First-principles data

Compound & Space group & Case & Functional & Result \\
\hline
Hg-Y-Au-Ga compound HgYAuGa & F$\bar{4}$3m & - & PET-OMat-S (machine-learned potential) & shear modulus (Hill average) 7.04 GPa; Young's modulus (Hill average) 20.43 GPa; elastic constant C11 71.03 GPa; elastic constant C12 67.10 GPa; elastic constant C44 15.31 GPa; Poisson's ratio (Hill average) 0.450 \\
K3Tl2InI6 & Cm & - & SevenNet-l3i5 (machine-learned potential) & shear modulus (Hill average) 4.39 GPa; Young's modulus (Hill average) 11.88 GPa; highest zone-centre vibration of the computed cell 109.2 cm⁻¹; energy of mixing from KTlI2 and KInI2 in the R3m structure -0.937 meV/atom; Poisson's ratio (Hill average) 0.354; longitudinal speed of sound in a polycrystal 2.137 km/s \\
Ni-Pd-Sn compound Ni$_{2}$Pd$_{2}$Sn$_{3}$ & Amm2 & with the lattice vectors of Ni$_{2}$Cu$_{2}$Sn$_{3}$ & PET-OMat-S (machine-learned potential) & shear modulus (Hill average) 24.24 GPa; Young's modulus (Hill average) 68.49 GPa; Poisson's ratio (Hill average) 0.413; longitudinal speed of sound in a polycrystal 4.167 km/s; transverse speed of sound in a polycrystal 1.605 km/s; elastic Debye temperature 209.5 K \\
Sc$_{3}$MoN$_{4}$ (scandium molybdenum nitride) & P2/c & - & PET-OMAD-S (machine-learned potential) & shear modulus (Hill average) 168.3 GPa; Young's modulus (Hill average) 410.4 GPa; Poisson's ratio (Hill average) 0.219; longitudinal speed of sound in a polycrystal 9.112 km/s; transverse speed of sound in a polycrystal 5.465 km/s; elastic Debye temperature 820.4 K \\
In2PSb & P-4m2 & - & MACE-MPA-0 (machine-learned potential) & shear modulus (Hill average) 11.79 GPa; Young's modulus (Hill average) 32.89 GPa; elastic constant C11 70.06 GPa; elastic constant C12 53.96 GPa; elastic constant C13 42.12 GPa; elastic constant C33 60.10 GPa \\
Cd$_{2}$SnSe$_{3}$ (cadmium tin selenide) & P$\bar{3}$m1 & - & MACE-MPA-0 (machine-learned potential) & shear modulus (Hill average) 20.92 GPa; Young's modulus (Hill average) 55.48 GPa; elastic constant C11 78.96 GPa; elastic constant C12 39.19 GPa; elastic constant C13 40.81 GPa; elastic constant C33 78.08 GPa \\
ordered Ta$_{0.5}$Nb$_{0.5}$W & C2/m & - & SevenNet-l3i5 (machine-learned potential) & shear modulus (Hill average) 55.58 GPa; Young's modulus (Hill average) 155.2 GPa; Poisson's ratio (Hill average) 0.396; longitudinal speed of sound in a polycrystal 4.546 km/s; transverse speed of sound in a polycrystal 1.889 km/s; elastic Debye temperature 247.0 K \\
LiTaO$_{2}$ (lithium tantalum oxide) & P6$_{3}$/mmc & - & DFT (PBEsol) & shear modulus (Hill average) 115.4 GPa; Young's modulus (Hill average) 283.2 GPa; elastic constant C11 478.8 GPa; elastic constant C12 119.3 GPa; elastic constant C13 48.84 GPa \\